Simulation summary

We ran GGA-PBEsol on Al2B3Be4Li2 [I4/mmm] and found that its mass per unit volume is 2.06 g cm⁻³ and its DOS at E_F is 0.20 per eV per atom.

Experiment gives NiS2 (vaesite, Pa-3) a density of 4.45 g/cm³ (calculated from X-ray cell). We ran GGA-PBE on NiS2 [Pbca] and found that its mass per unit volume is 3.59 g cm⁻³ and its E_coh is 3.90 eV per atom.

As measured, AlKO4Si (kalsilite, P63) has a density of 2.621 g/cm³ (X-ray). When AlKO4Si [R-3] is calculated with r2SCAN meta-GGA, the mass per unit volume is 2.36 g cm⁻³, the energy above the lowest-energy combination of other phases is 88 meV/atom and the E_coh is 5.86 eV per atom.

We ran r2SCAN meta-GGA on H2Tc [P6_3mc] and found that its mass per unit volume is 8.28 g cm⁻³, its energy above the lowest-energy combination of other phases is 264 meV/atom, its E_coh is 3.43 eV per atom and its DOS at E_F is 0.58 per eV per atom.

Experimentally, Fe3O4 (inverse spinel, Fd-3m) has a density of 5.2 g/cm³. We ran r2SCAN+U on Fe3O4 [I212121] and found that its mass per unit volume is 5.08 g cm⁻³ and its energy above the lowest-energy combination of other phases is 16 meV/atom.

We ran r2SCAN+U on Na5Lu3Fe2O10 [C2/m] and found that its mass per unit volume is 6.24 g cm⁻³ and its energy above the lowest-energy combination of other phases is 27 meV/atom.

We ran r2SCAN+D4 on Mo2Se6W [P-6m2] and found that its mass per unit volume is 6.91 g cm⁻³ and its energy above the lowest-energy combination of other phases is 23 meV/atom.

When BrF2K [P4/mmm] is calculated with r2SCAN meta-GGA, the mass per unit volume is 3.07 g cm⁻³, the energy above the lowest-energy combination of other phases is 59 meV/atom and the E_coh is 2.80 eV per atom.

We ran r2SCAN meta-GGA on CFPa [R-3m] and found that its mass per unit volume is 9.84 g cm⁻³, its energy above the lowest-energy combination of other phases is -5 meV/atom and its E_coh is 6.94 eV per atom.

We ran r2SCAN meta-GGA on Ge3Ni2Ta5 [C2/m] and found that its mass per unit volume is 13.26 g cm⁻³, its energy above the lowest-energy combination of other phases is 158 meV/atom, its E_coh is 6.33 eV per atom and its DOS at E_F is 0.58 per eV per atom.

Experiment gives LuSe2Tl (R-3m) a = 4.11, c = 23.22 Å (α-NaFeO2 type). When LuSe2Tl [R-3m] is calculated with r2SCAN meta-GGA, the mass per unit volume is 7.942 g cm⁻³, the average nearest-neighbor distance ⟨d_NN⟩ is 2.948 Å, the unit cell dimension a is 4.088 Å, the lattice constant c is 23.28 Å and the Lu-site bond length averaged over the 6 nearest neighbours is 2.826 Å.

When B2CaZn [R3m] is calculated with r2SCAN meta-GGA, the mass per unit volume is 3.92 g cm⁻³, the energy above the lowest-energy combination of other phases is 443 meV/atom, the E_coh is 3.95 eV per atom and the DOS at E_F is 0.29 per eV per atom.